Calculations on Sn5PSe4 (#139) with r²SCAN+rVV10 yield an elastic constant (C11) of 99.7 GPa, an elastic constant (C12) of 65.3 GPa, an elastic constant (C13) of 12.4 GPa, an elastic constant (C33) of 112 GPa, an elastic constant (C44) of 11.8 GPa and an elastic constant (C66) of 58.7 GPa.